Computed values

[PBEsol] AuPbBi (F-43m): ω_log (with SOC) = 5.3 meV, clean-limit London penetration depth with spin-orbit coupling = 56 nm, intrinsic coherence length ξ_0 (SOC included) = 548 nm, Fermi-surface variation of the superconducting energy gap Δ, spin-orbit interaction included = 16 %, λ⟨ω²⟩ with SOC = 31 meV²